Calculated properties

## a-Si0.795B0.205:H (22 at.% H, ρ = 1.981 g/cm³)
r2SCAN+rVV10 results
remark: a learned potential made the glass
Cahill minimum lattice thermal conductivity at room temperature: 1.1 W/mK
high-temperature minimum thermal conductivity (Cahill model): 1.3 W/mK
longitudinal sound velocity: 6.89 km/s
transverse sound velocity: 4.11 km/s